Simulation summary

Within PBE+D3(BJ), orthorhombic AlB3N3P (space group Pmm2) (at a pressure of 1.5 GPa) (remark: doubtful) is found to have a hole mass (harmonic mean over directions) of 0.455 m_e. rhombohedral ZnSiN2 (space group R3m) (-1.5% isotropic strain within the (0001) plane) was studied in PBE+D3(BJ), where its hole mass (harmonic mean over directions) equals 0.628 m_e, its shear modulus (Hill average) equals 93.85 GPa, its Young's modulus (Hill average) equals 242.6 GPa, its elastic constant C11 equals 350.7 GPa and its elastic constant C12 equals 127.2 GPa. monoclinic InGaO3 (space group Cm) was studied in PBE+D4 (remark: doubtful), where its hole mass (harmonic mean over directions) equals 1.799 m_e. Within DFT (PBEsol), B1 LiF (remark: doubtful) is found to have a hole mass (harmonic mean over directions) of 2.294 m_e. tetragonal HfSiO4 (space group I4_1/amd) was studied in r2SCAN meta-GGA, where its hole mass (harmonic mean over directions) equals 2.275 m_e. Within RPBE, WMoSe2Te2 (space group P3m1) (-0.75% uniaxial strain along [11-20]) is found to have a hole mass (harmonic mean over directions) of 1.202 m_e. Within DFT (PBEsol), cubic Mg3ZnSe4 (space group P-43m) is found to have a hole mass (harmonic mean over directions) of 0.415 m_e, a shear modulus (Hill average) of 17.08 GPa, a Young's modulus (Hill average) of 46.15 GPa, a highest zone-centre vibration of the computed cell of 305.0 cm⁻¹, an energy of mixing from ZnSe and MgSe in the F-43m structure of 11.82 meV/atom and a Poisson's ratio (Hill average) of 0.351. trigonal In5AlP5As (space group P3m1) (+2.4% axial strain along [1-100] at fixed cross-section) was studied in r2SCAN meta-GGA, where its hole mass (harmonic mean over directions) equals 0.190 m_e, its energy relative to the unstrained cell equals 5.437 meV/atom and its uniaxial stress, positive in tension equals 2.826 GPa. monoclinic YNbO4 (space group P2_1) was studied in DFT (PBE), where its hole mass (harmonic mean over directions) equals 1.984 m_e. tetragonal InAlP2 (space group P-4m2) (at the lattice parameters of GaAlP2) was studied in DFT (PBEsol), where its hole mass (harmonic mean over directions) equals 0.277 m_e. Within DFT (PBEsol), rhombohedral InAl3P4 (space group R3m) is found to have a hole mass (harmonic mean over directions) of 0.335 m_e, a shear modulus (Hill average) of 41.54 GPa, a Young's modulus (Hill average) of 106.4 GPa, an elastic constant C11 of 144.2 GPa and an elastic constant C12 of 53.32 GPa. A 2D slab of orthorhombic GeSe (4-layer) was studied in r²SCAN+rVV10, where its hole mass (harmonic mean over directions) equals 0.323 m_e. rock-salt CaSe (space group Fm-3m) (at 3 GPa) was studied in revPBE+D3(BJ), where its hole mass (harmonic mean over directions) equals 0.381 m_e. ZnTe (space group F-43m) (+1% uniaxial strain along [111]) was studied in DFT (PBE), where its hole mass (harmonic mean over directions) equals 0.194 m_e. In experiments on unstrained ZnTe (zincblende, F-43m), the hole mass is 0.65 m_e. Within DFT (PBEsol), trigonal Ga4Al4P7As (space group P3m1) ([0001] axis strained uniaxially by +1%) is found to have a hole mass (harmonic mean over directions) of 0.273 m_e, an energy relative to the unstrained cell of 0.975 meV/atom and a uniaxial stress, positive in tension of 1.597 GPa. rhombohedral CdZn4S5 (space group R3m) ([0001] axis strained uniaxially by +1%) was studied in DFT-LDA, where its hole mass (harmonic mean over directions) equals 0.519 m_e. tetragonal SrAl2ZrO6 (space group P4/mmm) (at a pressure of 2 GPa) was studied in r2SCAN meta-GGA, where its hole mass (harmonic mean over directions) equals 0.816 m_e. macedonite (PbTiO3) (at a pressure of 15 GPa) was studied in DFT (PBE), where its hole mass (harmonic mean over directions) equals 0.419 m_e. tetragonal GaYN2 (space group P-4m2) was studied in DFT (PBE), where its hole mass (harmonic mean over directions) equals 1.492 m_e, its shear modulus (Hill average) equals 35.14 GPa, its Young's modulus (Hill average) equals 96.83 GPa, its elastic constant C11 equals 218.0 GPa and its elastic constant C12 equals 65.43 GPa. tetragonal Cs2SnBr5Cl (space group I4mm) was studied in r2SCAN meta-GGA (remark: doubtful), where its hole mass (harmonic mean over directions) equals 1.246 m_e. Within DFT (PBEsol), CaGa2S4 (space group Cccm) (+1.5% uniaxial strain along [100]) (remark: doubtful) is found to have a hole mass (harmonic mean over directions) of 0.724 m_e. Within DFT (PBE), ZB InP ([001] axis strained uniaxially by -2.25%) is found to have a hole mass (harmonic mean over directions) of 0.121 m_e. Measurements on unstrained InP (F-43m) find a hole mass of 0.4 m_e (298 K). Within LDA (VWN), trigonal BaAlSiH (space group P3m1) (+0.5% isotropic strain within the (0001) plane) (remark: doubtful) is found to have a hole mass (harmonic mean over directions) of 0.709 m_e. Within DFT (PBEsol), tetragonal LiAgIn2S4 (space group I-4) is found to have a hole mass (harmonic mean over directions) of 0.452 m_e, a shear modulus (Hill average) of 16.05 GPa, a Young's modulus (Hill average) of 43.37 GPa, an elastic constant C11 of 59.75 GPa and an elastic constant C12 of 41.56 GPa. zincblende BP ([001] axis strained uniaxially by +2.4%) was studied in r2SCAN meta-GGA, where its hole mass (harmonic mean over directions) equals 0.261 m_e, its energy relative to the unstrained cell equals 6.968 meV/atom and its uniaxial stress, positive in tension equals 8.116 GPa. Within DFT-LDA, cubic CdIn2S4 is found to have a hole mass (harmonic mean over directions) of 0.931 m_e. When it is measured, the hole mass is 0.3 m_e. Within optB88-vdW, NaNCO (space group R3m) is found to have a hole mass (harmonic mean over directions) of 2.387 m_e. Within DFT (PBE), orthorhombic CdZn4O5 (space group Imm2) is found to have a hole mass (harmonic mean over directions) of 0.297 m_e. calcite-type ScBO3 was studied in DFT (PBEsol), where its hole mass (harmonic mean over directions) equals 1.621 m_e, its shear modulus (Hill average) equals 80.70 GPa, its Young's modulus (Hill average) equals 209.4 GPa, its elastic constant C11 equals 339.3 GPa and its elastic constant C12 equals 136.8 GPa. Within DFT (PBEsol), tetragonal BeZnS2 (space group P-4m2) is found to have a hole mass (harmonic mean over directions) of 0.432 m_e, a shear modulus (Hill average) of 46.59 GPa, a Young's modulus (Hill average) of 118.8 GPa, an elastic constant C11 of 157.6 GPa and an elastic constant C12 of 36.23 GPa. Within DFT (PBE), tetragonal Ba2TiSnO6 (space group P4/mmm) (+0.5% isotropic strain within the (001) plane) (remark: doubtful) is found to have a hole mass (harmonic mean over directions) of 1.160 m_e. Within DFT (PBEsol), TiSiO4 (space group I-4m2) (remark: doubtful) is found to have a hole mass (harmonic mean over directions) of 1.637 m_e.